Computed values

Crystal; Space group; Method; Result
Ni4ScSi3; Amm2; r2SCAN meta-GGA; "cell volume (Z = 20) 2006 Å³; volume per atom 12.54 Å³"
FeNi2LiO4; Cmmm; r2SCAN+U; cell volume (Z = 2) 145.9 Å³
KHF; C2/m; r2SCAN meta-GGA; cell volume (12 atoms) 212.4 Å³
α-ThSi2-type LaSi2; I41/amd; r2SCAN meta-GGA; cell volume (Z = 4) 262.1 Å³
HfCaN2; P4/nmm; DFT-LDA; "cell volume 121.1 Å³; number of formula units Z 2"
BiNa2LiCl6; R3; r2SCAN meta-GGA; "cell volume (hexagonal axes) 755.7 Å³; number of atoms in the cell 30"
RuSi2; Fm-3m; DFT (PBE); "cell volume 184.0 Å³; number of formula units Z 4"
MgGeAl2In2Te8; Cm; DFT (PBEsol); "cell volume 849.6 Å³; number of atoms in the cell 28"
Zn2Ni3Ca; P6/mmm; PET-OMat-S (machine-learned potential); "cell volume (6 atoms) 90.05 Å³; volume per atom 15.01 Å³"
LiAuGe; P63/mmc; DFT-LDA; "cell volume 95.57 Å³; number of atoms in the cell 6"
CuPt-type GaInAs2; -; PET-MAD-S 1.6 (machine-learned potential); "cell volume (hexagonal axes) 307.9 Å³; number of formula units Z 3; volume per atom 25.65 Å³"
Ga2ZnGeP4; I-42m; HSE06 hybrid DFT; cell volume (Z = 2) 324.0 Å³